Simulation summary

galena (PbS) [Fm-3m], (110) surface, 8.5 Å film by HSE → surface ionization energy 5.1 eV [measured: PbS (Fm-3m): surface ionisation energy = 5 eV (photoemission threshold)]
LiMgAs [F-43m], (110) surface by r2SCAN+rVV10 → surface ionization energy 4.8 eV
tetragonal germanium(IV) oxide, (001)-oriented surface, film 5.8 angstroms in thickness by GGA-PBE → surface ionization energy 8.1 eV
sodium yttrium sulfide [R3̄m, No. 166], (112̄0)-oriented surface, film 5.9 angstroms in thickness by GGA-PBE → surface ionization energy 4.5 eV
KSb4O6I [P6/mmm], (11-20) surface by r2SCAN+rVV10 → surface ionization energy 5.1 eV
Cu2 O3 Sr1 [Pmmn, No. 59], (100)-oriented surface, film 4.0 angstroms in thickness by GGA-PBE → surface ionization energy 4.5 eV
hafnium(IV) selenide, free-standing 2D crystal, double layer, interlayer rotation 180°, Se over a subsurface Se site by PBE+D3(BJ) (remark: doubtful) → ionization energy 5.4 eV
ScInGa2O6 [P-3m1], (10-10) surface, 11.5 Å film by GGA-PBE → surface ionization energy 6.4 eV
As2 B1 Ga2 Sb1 [P3m1, No. 156], (112̄0)-oriented surface, film 9.7 angstroms in thickness by LDA → surface ionization energy 5.0 eV
SnPtS2Se2 [C2/m], sheet, 3 layers by LDA → surface ionization energy 5.5 eV
As3 Ga5 P2 [Cm, No. 8], (010)-oriented surface, film 7.9 angstroms in thickness by PBEsol+D3 → surface ionization energy 5.1 eV
Ga1 In1 Se1 Te1 [P3m1, No. 156], free-standing 2D crystal, 1 ML by PBE+D3(BJ) (remark: doubtful) → surface ionization energy 5.1 eV
tetragonal hafnium(IV) oxide, (100)-oriented surface, film 9.0 angstroms in thickness by LDA → surface ionization energy 5.3 eV
trirutile-type magnesium ditantalate, (001)-oriented surface, film 13.9 angstroms in thickness by GGA-PBE → surface ionization energy 7.5 eV
diamond cubic Si [Fd-3m], (110) surface, 7.7 Å film, hydrogen-capped by rev-vdW-DF2 → surface ionization energy 4.9 eV
Sb4 Se3 Te3, free-standing 2D crystal by WC (remark: doubtful) → ionization energy 5.0 eV
Ge1 O4 Si1 [P2₁2₁2, No. 18], (010)-oriented surface, film 4.7 angstroms in thickness by GGA-PBEsol → surface ionization energy 7.8 eV
ZrSSe [C2/m], sheet, 2 layers by LAK → surface ionization energy 6.3 eV
Al2 As1 Ga1 P2 [Imm2, No. 44], (010)-oriented surface, film 11.7 angstroms in thickness by GGA-PBE → surface ionization energy 5.3 eV
α-plumbic oxide [Pbcn, No. 60], (100)-oriented surface, film 5.1 angstroms in thickness by GGA-PBE → surface ionization energy 7.6 eV
Mo1 S1 Se1, Mo(Se) (q = 0) in a sheet, 36-atom supercell by HSE (remark: doubtful) → ionization energy 6.1 eV
Cd1 O2 Zn1 [Pmc2₁, No. 26], (010)-oriented surface, film 6.1 angstroms in thickness by LDA → surface ionization energy 6.6 eV
Ge2 S5 Sb1 Sc1, free-standing 2D crystal, biaxially strained in plane by +0.5% by HSE (remark: doubtful) → ionization energy 6.7 eV
calcium diamide [I4₁/amd, No. 141], (101)-oriented surface by r2SCAN+rVV10 → surface ionization energy 4.9 eV
Ag2ClBr [R-3m], (11-20) surface, 6.1 Å film by HSE06@PBE → surface ionization energy 6.6 eV
Co1 O1 Pt1 Se1 [R3m, No. 160], (112̄0)-oriented surface, film 6.3 angstroms in thickness by GGA-PBE → surface ionization energy 5.0 eV
bronze-phase titanium(IV) oxide, (100)-oriented surface, film 11.7 angstroms in thickness by SCAN → surface ionization energy 7.9 eV [measured: TiO2 (phase not stated): surface ionisation energy = 7.3 eV]
ZnO [P42/mnm], (110) surface, 5.9 Å film by HSE06@PBE → surface ionization energy 7.9 eV [measured: ZnO (P63mc): surface ionisation energy = 8 eV (approximate)]
Al3 As4 Ga3 Sb2 [Cm, No. 8], (010)-oriented surface, film 12.5 angstroms in thickness by GGA-PBE → surface ionization energy 4.7 eV
CaSn3O4, sheet by GGA-PBEsol (remark: doubtful) → ionization energy 3.7 eV
Ge2Si [C2/c], (001) surface, 9.7 Å film, hydrogen-capped by GGA-PBEsol → surface ionization energy 4.6 eV
lanthanum lutetium oxide [P3m1, No. 156], (112̄0)-oriented surface, film 5.6 angstroms in thickness by GGA-PBEsol → surface ionization energy 4.0 eV